Simulation summary

## Pt2W2Se5Te3 (space group P3m1)
r2SCAN+rVV10 results
density of states within about 0.4 eV of the Fermi level: 0.323 states/eV per atom

## GaZnMn4C2 (space group P-6m2), neutral missing Ga atom, 32-atom host supercell
r2SCAN results
density of states within about 0.4 eV of the Fermi level: 0.424 states/eV per atom
spin polarisation near the Fermi level: -29.07 %
net spin moment of the cell: 38.98 μB
largest spin moment on one atom: 2.585 μB

## Cr15Sb (space group I4_1/amd), long dopant–dopant distance
HSE06 results
density of states within about 0.4 eV of the Fermi level: 0.539 states/eV per atom

## Ga5Cu6Sc3 (space group C2/m)
SOGGA results
density of states within about 0.4 eV of the Fermi level: 0.504 states/eV per atom

## Rh3Zn3Ti2 (space group R-3m), periodic 1/1 multilayer
OFR2 results
density of states within about 0.4 eV of the Fermi level: 0.850 states/eV per atom

## D022 VAl3 (space group I4/mmm)
BLYP results
density of states within about 0.4 eV of the Fermi level: 0.275 states/eV per atom

## Sn3Nb2Zr3 (space group P6_3/mcm), Cd-for-Sn substitution, 1 in every 12 substituted
HSE06 results
density of states within about 0.4 eV of the Fermi level: 0.489 states/eV per atom

## WMoNb2V2P6 (space group R3)
OFR2 results
density of states within about 0.4 eV of the Fermi level: 0.463 states/eV per atom